{"compound": "Co3Ni12Al", "space_group": "No. 123", "method": "DFT-r2SCAN", "nearest neighbours (Ni–Ni) [Å]": 2.46, "nearest neighbours (Co–Ni) [Å]": 2.47, "nearest neighbours (Ni–Al) [Å]": 2.47}
{"compound": "Bi3ScO6", "space_group": "P21/c", "system": "holes", "method": "HSE06 with spin–orbit coupling", "Seebeck coefficient at 900 K (doping 1e+18 per cm³) [μV/K]": 782, "Seebeck coefficient at 900 K (doping 1e+19 per cm³) [μV/K]": 583, "Seebeck coefficient at 900 K (doping 1e+20 per cm³) [μV/K]": 386, "Seebeck coefficient at 900 K (doping 1e+21 per cm³) [μV/K]": 192}